Crystal	Symmetry	System	Functional	Result
HfVO4	P-421m	-	PET-OMat-S (machine-learned potential)	lowest optical phonon at the zone centre (negative if imaginary) 99.47 cm⁻¹
Mo2SeTe3	Pm	-	HSE06+D3(BJ)	lowest optical phonon at the zone centre (negative if imaginary) 108.5 cm⁻¹
TiAuIn	F-43m	-	r2SCAN meta-GGA	lowest optical phonon at the zone centre (negative if imaginary) 165.4 cm⁻¹; mean lattice thermal conductivity at 300 K 13.16 W/(m K); mean lattice thermal conductivity at 300 K with a single isotope of each element 13.23 W/(m K)
Na2SrSbH	P4/mmm	-	vdW-DF2	lowest optical phonon at the zone centre (negative if imaginary) 53.55 cm⁻¹
RbPbSbCl6	P312	at 1.5 GPa	r2SCAN meta-GGA	lowest optical phonon at the zone centre (negative if imaginary) -45.26 cm⁻¹; mean electronic relative permittivity 3.354; long-wavelength refractive index (mean over directions) 1.831; birefringence (extraordinary less ordinary index) -0.151
Ga5NAs4	I-4m2	-	DFT (PBEsol)	lowest optical phonon at the zone centre (negative if imaginary) 56.38 cm⁻¹
ordered Si0.875Sn0.125	I-42m	-	DFT (PBEsol)	lowest optical phonon at the zone centre (negative if imaginary) 101.6 cm⁻¹; mean lattice thermal conductivity at 300 K 33.75 W/(m K); lattice thermal conductivity across the c axis at 300 K 35.52 W/(m K); lattice thermal conductivity along the c axis at 300 K 30.20 W/(m K); mean lattice thermal conductivity at 300 K with a single isotope of each element 36.23 W/(m K)
NbNi2	Cmcm	-	MACE-MPA-0 (machine-learned potential)	lowest optical phonon at the zone centre (negative if imaginary) 67.09 cm⁻¹
MgSiF6	R-3	-	AM05	lowest optical phonon at the zone centre (negative if imaginary) 59.27 cm⁻¹
Ba2ZnAg3Sn4	P-4m2	-	PET-OMat-S (machine-learned potential)	lowest optical phonon at the zone centre (negative if imaginary) 18.51 cm⁻¹
TaMo5	Cmmm	at 15 GPa	r2SCAN meta-GGA	lowest optical phonon at the zone centre (negative if imaginary) 174.5 cm⁻¹
AuNi2Sn	P4/mmm	-	DFT (PBEsol)	lowest optical phonon at the zone centre (negative if imaginary) 63.52 cm⁻¹